Computed values

Formula; Space group; Method; Result
Zr3Pd4Bi4; I-42m; r2SCAN; "electron occupation of the 6p subshell per bismuth atom 3.6; Bi 6p-band center vs. VBM (occupied states) -2.76 eV"
orthorhombic lanthanum scandium oxide; Pnma; r2SCAN; "electron occupation of the 5d subshell per lanthanum atom 1.2; La 5d-band center vs. VBM (occupied states) -2.07 eV; electron occupation of the 4f subshell per lanthanum atom 0.2; La 4f-band center vs. VBM (occupied states) -1.19 eV; electron occupation of the 3d subshell per scandium atom 1.2; Sc 3d-band center vs. VBM (occupied states) -2.09 eV"
MgNiMnO(PO4)2; Pnma; r²SCAN+U; "electron occupation of the 2p subshell per oxygen atom 5.1; O 2p-band center vs. VBM (occupied states) -3.76 eV"
Li2Mg6Au; P-3m1; r2SCAN; "electron occupation of the 5d subshell per gold atom 9.8; EF-referenced center of mass of the occupied Au 5d partial DOS -4.96 eV"
La2ScMgO; P4/mmm; r2SCAN; "electron occupation of the 2p subshell per oxygen atom 4.8; EF-referenced center of mass of the occupied O 2p partial DOS -5.64 eV"
Au2P2S6; C2/m; r²SCAN+rVV10; "electron occupation of the 5d subshell per gold atom 9.5; EF-referenced center of mass of the occupied Au 5d partial DOS -4.16 eV; electron occupation of the 3p subshell per phosphorus atom 3.0; electron occupation of the 3p subshell per sulfur atom 4.4; EF-referenced center of mass of the occupied S 3p partial DOS -3.68 eV"
Ni2RhSb; I-4m2; r2SCAN; "electron occupation of the 5p subshell per antimony atom 3.4; EF-referenced center of mass of the occupied Sb 5p partial DOS -5.22 eV"
Mg6InSn; P4/mmm; r2SCAN; "electron occupation of the 5p subshell per tin atom 4.2; EF-referenced center of mass of the occupied Sn 5p partial DOS -2.74 eV"